First-principles data

r2SCAN and r2SCAN+rVV10 gives Ba2YGaS5 [Cmc21] (remark: signs depend on the cell's orientation) a linear electrooptic coefficient r23 (ionic term) of -1.06 pm/V, a linear electrooptic coefficient r42 (ionic term) of -0.71 pm/V, a linear electrooptic coefficient r33 (ionic term) of -0.85 pm/V, a linear electrooptic coefficient r13 (ionic term) of 0.04 pm/V and a linear electrooptic coefficient r51 (ionic term) of -0.30 pm/V. r2SCAN gives Ca2LaSbO6 [Pc, #7] (remark: signs depend on the cell's orientation) a linear electrooptic coefficient r23 (ionic term) of -1.34 pm/V, a linear electrooptic coefficient r51 (ionic term) of 1.23 pm/V, a linear electrooptic coefficient r42 (ionic term) of -1.15 pm/V, a linear electrooptic coefficient r13 (ionic term) of 1.03 pm/V, a linear electrooptic coefficient r11 (ionic term) of -1.22 pm/V and a linear electrooptic coefficient r31 (ionic term) of 1.16 pm/V. r2SCAN gives Sc2TeO6 [P321, #150] (remark: signs depend on the cell's orientation) a linear electrooptic coefficient r41 (ionic term) of 0.51 pm/V and a linear electrooptic coefficient r11 (ionic term) of 0.08 pm/V. r2SCAN and r2SCAN+rVV10 gives HfP2S6 [Fdd2, #43] (remark: signs depend on the cell's orientation) a linear electrooptic coefficient r23 (ionic term) of 1.87 pm/V, a linear electrooptic coefficient r42 (ionic term) of 1.66 pm/V, a linear electrooptic coefficient r33 (ionic term) of -2.77 pm/V, a linear electrooptic coefficient r13 (ionic term) of 1.62 pm/V and a linear electrooptic coefficient r51 (ionic term) of 0.42 pm/V. r2SCAN gives CdZnS2 [Pmn2_1, #31] (remark: signs depend on the cell's orientation) a linear electrooptic coefficient r33 (ionic term) of 0.73 pm/V, a linear electrooptic coefficient r13 (ionic term) of -0.57 pm/V, a linear electrooptic coefficient r23 (ionic term) of -0.54 pm/V, a linear electrooptic coefficient r51 (ionic term) of -0.48 pm/V and a linear electrooptic coefficient r42 (ionic term) of -0.39 pm/V. r2SCAN gives BiTa3(PO4)6 [R3, #146] (remark: signs depend on the cell's orientation) a linear electrooptic coefficient r33 (ionic term) of 0.38 pm/V, a linear electrooptic coefficient r11 (ionic term) of 0.14 pm/V, a linear electrooptic coefficient r13 (ionic term) of -0.21 pm/V, a linear electrooptic coefficient r41 (ionic term) of 0.18 pm/V, a linear electrooptic coefficient r51 (ionic term) of 0.29 pm/V and a linear electrooptic coefficient r22 (ionic term) of 0.14 pm/V. r2SCAN predicts that AgScSeS [R3m, #160] (remark: signs depend on the cell's orientation) has a linear electrooptic coefficient r22 (ionic term) of -1.69 pm/V, a linear electrooptic coefficient r33 (ionic term) of 0.42 pm/V, a linear electrooptic coefficient r51 (ionic term) of -1.42 pm/V and a linear electrooptic coefficient r13 (ionic term) of -1.27 pm/V. r2SCAN gives SrMg2V2O8 [I4_1cd, #110] (remark: signs depend on the cell's orientation) a linear electrooptic coefficient r33 (ionic term) of 0.51 pm/V, a linear electrooptic coefficient r13 (ionic term) of -0.24 pm/V and a linear electrooptic coefficient r51 (ionic term) of 0.11 pm/V.